Computed values

ordered W0.5Mo0.5 (Fd-3m, #227) by PBEsol + spin-orbit coupling -> room-temperature resistivity 7 micro-ohm cm
Au5 Sr1 (P6/mmm, #191) by r2SCAN -> room-temperature resistivity 15 micro-ohm cm
BaCaZnCd (F-43m), on the lattice of BaCaZnIn by r2SCAN (remark: doubtful) -> room-temperature resistivity 55 micro-ohm cm
Ag1 Pd1 Zn2 (Fm-3m, #225) by r2SCAN -> room-temperature resistivity 6 micro-ohm cm
CrB-type ThRh by r2SCAN -> room-temperature resistivity 14 micro-ohm cm
Nb1 Pt2 (Immm, #71) by r2SCAN -> room-temperature resistivity 12 micro-ohm cm
NdCuSb2 (P4/nmm) by r2SCAN -> room-temperature resistivity 23 micro-ohm cm
B2 C2 Pr1 (P4/mbm, #127) by r2SCAN -> room-temperature resistivity 16 micro-ohm cm